Simulation summary

formula & symmetry & functional & result \\
\hline
Cd7ZnTe8 & F-43m & r2SCAN+rVV10 & unit cell volume 2159 Å³; number of atoms in the cell 64 \\
NbW4Mo2 & #42 & DFT (r2SCAN) & unit cell volume (28 atoms) 450.3 Å³ \\
SrMn3(PO4)3 & #74 & r2SCAN+U & unit cell volume (76 atoms) 950.8 Å³ \\
Ni3Sb & #194 & DFT-PBEsol & unit cell volume (Z = 2) 99.46 Å³ \\
MoCrC2S2 & P2/m & MACE-MPA-0 (machine-learned potential) & unit cell volume (Z = 1) 80.18 Å³ \\
PtRhCu2 & #225 & MACE-MPA-0 (machine-learned potential) & unit cell volume 215.8 Å³; number of formula units Z 4; volume per atom 13.49 Å³ \\
SrAg2Ge2 & #139 & rev-vdW-DF2 & unit cell volume (Z = 2) 221.4 Å³ \\
AgLiCdSiS4 & #82 & GAM & unit cell volume 360.9 Å³; number of atoms in the cell 16 \\